First-principles data

With r2SCAN meta-GGA, we obtain for Cr5B2 (C2/c, No. 15) a net magnetic moment of 0.00 μB/formula unit. Calculations on Ta8TeBr (Amm2) with r²SCAN+rVV10 yield a total magnetization of 0.00 μB per formula unit. With r²SCAN+rVV10, we obtain for MgMn2Bi2 (P42/nnm, No. 134) a magnetic moment of 0.00 μB/formula unit. Calculations on Sc5Ga2Sb (I4/mcm, No. 140) with r²SCAN+rVV10 yield a total spin moment of 2.04 μB per formula unit. Calculations on Ta3VPt8Ni4 (I222, No. 23) with HSE06 hybrid DFT (remark: another spin order may be lower) yield a total magnetic moment of 3.72 μB/formula unit. With r²SCAN+U+rVV10, we obtain for Cs2RbCrCl6 (Fm-3m) a magnetic moment per formula unit of 0.00 μB. Calculations on gadolinium monosilicide (Pnma, No. 62) with HSEsol yield a net magnetic moment of 7.49 μB per formula unit. With r2SCAN meta-GGA, we obtain for Np3Ir4Ge4 (Immm, No. 71) a magnetic moment of 3.14 μB/formula unit.